rhenium nickel boride (ReNiB2) [Amm2]
functional: HSEsol
lowest zone-centre optic mode frequency (negative when imaginary): 129.4 cm-1